At the r2SCAN and HSE06 level, FeGa2S4 (I-42m) shows a highest polar longitudinal optical phonon frequency of 399 cm⁻¹.

According to r2SCAN, CuZrNS (R-3m) has a highest polar longitudinal optical phonon frequency of 654 cm⁻¹.

At the r2SCAN+rVV10 and PBEsol+U level, Ba2MnTeSe2 (Pnma, #62) shows a highest polar longitudinal optical phonon frequency of 238 cm⁻¹.

According to r2SCAN+U and PBEsol+U, FeCr2S4 (C2/m, #12) has a highest polar longitudinal optical phonon frequency of 383 cm⁻¹.

According to r2SCAN, beta-Na2S2 (P63/mmc) has a highest polar longitudinal optical phonon frequency of 280 cm⁻¹.

At the r2SCAN+U and HSE06 level, ErFeO3 (Pnma) shows a highest polar longitudinal optical phonon frequency of 675 cm⁻¹.

According to r2SCAN, cubic YOF (F-43m, #216) has a highest polar longitudinal optical phonon frequency of 564 cm⁻¹.

At the r2SCAN level, BaHfV2O8 (P-3m1, #164) shows a highest polar longitudinal optical phonon frequency of 988 cm⁻¹.

According to r2SCAN, HoPtSb (F-43m) has a highest polar longitudinal optical phonon frequency of 153 cm⁻¹.

According to r2SCAN and HSE06, Li8NbO6 (P-1, #2) has a highest polar longitudinal optical phonon frequency of 800 cm⁻¹.

At the r2SCAN level, hemimorphite (Zn4Si2O7(OH)2·H2O) shows a highest polar longitudinal optical phonon frequency of 3727 cm⁻¹.

At the r2SCAN level, SrBPO5 (P3121) shows a highest polar longitudinal optical phonon frequency of 1269 cm⁻¹.